{"formula": "YIr", "sg": "P6₃/mmc", "xc": "HSE06", "remark": "doubtful: it relaxed to a cell whose proportions differ from the given one's by over 8%", "unit cell volume (4 atoms) [Å³]": 89.71}